At the DFT-r2SCAN level, In₃Se₂S₂ in C2/m shows a cell volume V of 336.2 Å³, a number of atoms in the cell of 14 and a volume per atom of 24.01 Å³.

According to MACE-MPA-0 (machine-learned potential), Ni₆Ge₂Si in P6̄ has a volume of the unit cell of 104.6 Å³ and a number of atoms in the cell of 9.

At the SevenNet-0 (machine-learned potential) level, SnC₂O₆ in C2 shows a unit-cell volume (Z = 2) of 187.5 Å³.

At the DFT-PBEsol level, SiGe in P3m1 shows a cell volume (20 atoms) of 424.4 Å³ and a volume per atom of 21.22 Å³.

According to PET-OMat-S (machine-learned potential), Hf₃Ti₂Ga₃ in P6₃/mcm has a cell volume V of 293.0 Å³ and a number of atoms in the cell of 16.

According to DFT-PBEsol, Hf₃GeSn₂ in P3m1 has a unit cell volume (12 atoms) of 324.7 Å³.

According to AM05, bcc lithium metal has a cell volume V of 41.18 Å³ and a number of atoms in the cell of 2.

According to DFT-r2SCAN, Na4Y3US8 in R-3m has a cell volume (hexagonal axes) of 1108 Å³ and a number of atoms in the cell of 48.

According to MACE-MPA-0 (machine-learned potential), Pb₄Sn₂SeTe₅ in P3m1 has a volume of the conventional unit cell of 404.3 Å³ and a number of formula units Z of 1.

At the DFT-PBEsol level, Sn2S3Se in Imm2 shows a cell volume of 575.3 Å³, a number of atoms in the cell of 24 and a volume per atom of 23.97 Å³.

According to DFT-PBEsol, Ce2PAs in R-3m has a volume of the conventional unit cell (hexagonal axes, 12 atoms) of 291.4 Å³.

At the DFT-r2SCAN level, V₃B₄ in Immm shows a volume of the unit cell of 118.2 Å³, a number of atoms in the cell of 14 and a volume per atom of 8.440 Å³.

At the B3PW91 level, Cs₂B₂ZrO₆ in R3̄m (remark: doubtful: it relaxed to a cell whose proportions differ from the given one's by over 8%) shows a cell volume (hexagonal axes, Z = 3) of 599.0 Å³.

According to DFT-PBE, cinnabar mercury telluride has a unit cell volume (6 atoms) of 202.2 Å³.

At the DFT-r2SCAN level, Pd₃In₂Bi₂ in C2/m shows a volume of the conventional unit cell (Z = 2) of 309.5 Å³.

According to rVV10, PtInF₆ in C2/m has a unit-cell volume of 232.3 Å³, a number of atoms in the cell of 16 and a volume per atom of 14.52 Å³.